Computed values

Calculations on PbHgBeSe4 (Ama2) with MS2 (remark: doubtful: it includes the strain energy of another functional's geometry) yield an energy relative to the I-4 order of 37.33 meV/atom.

With PBEsol+D3(BJ), we obtain for ordered Zn0.5Cd0.5Sb2 (Pc) (remark: doubtful: it includes the strain energy of another functional's geometry) an energy of mixing from ZnSb2 and CdSb2 in the Pna21 structure of 5.412 meV/atom.

Calculations on KScTe2 (R3m) with mBEEF yield a mean electron mass of 0.94 electron masses.

Calculations on Cr on Ta's site in wolframite InTaO4 (P2/c) (in the growth that favours it most) with r²SCAN with HSE06 band edges (remark: further charges may be stable) yield a formation energy with Fermi level at valence band top (charge -1) of 3.59 eV and a formation energy with Fermi level at valence band top (charge -2) of 6.78 eV.

Calculations on Sb_Sn in Sn2BeMgP4 (I-4) (Wyckoff site 2b, x = 0, y = 0, z = 0.5) with HSE yield a transition level above valence band (+1/0) of 1.66 eV and a transition level below conduction band (+1/0) of 0.21 eV.

Calculations on InBiS2 (R3m) with r²SCAN+rVV10 yield a vibrational free energy (50 K) of 21 meV/atom, a vibrational free energy (100 K) of 14 meV/atom, a vibrational free energy (200 K) of -14 meV/atom, a vibrational free energy (298 K) of -54 meV/atom, a vibrational free energy (600 K) of -219 meV/atom and a vibrational free energy (1000 K) of -497 meV/atom.

Calculations on HgCu2SiSe4 (Pmn2_1) with HSE06 + SOC yield a undoped conductivity over relaxation time (600 K) of 0.00020 ×10¹⁸ per Ω m s and a undoped conductivity over relaxation time (900 K) of 0.010 ×10¹⁸ per Ω m s.

Calculations on TmAgSe2 (P212121) with r²SCAN yield a largest longitudinal e of 0.08 C/m², a largest longitudinal d of 1.5 pC/N, a largest shear d of 6.0 pC/N, a size of hydrostatic d of 0.0 pC/N, a largest longitudinal g of 10.7 mV m/N and a largest thickness coupling k2 of 0.0 %.

Calculations on Ga4Mn8TiTa3 (Pm-3m) (at the lattice parameters of Ta3TiMn8Al4) with GGA-PBEsol yield a density of states within about 0.4 eV of the Fermi level of 0.744 states/eV per atom, a spin polarisation near the Fermi level of -76.62 % and a largest spin moment on one atom of 1.264 μB.

Calculations on BaCdPH (P63mc) (on the lattice of BaCaPH) with mBJ yield a calculated smallest direct gap of 1.508 eV.

Calculations on Cs2CeNp2Se6 (C2/m) with r²SCAN+rVV10 yield a net moment of 0.73 μB per atom.

Calculations on a-GeSiTe2 with r²SCAN+rVV10 (remark: a learned potential made the glass) yield a density of 4.74 g/cm³.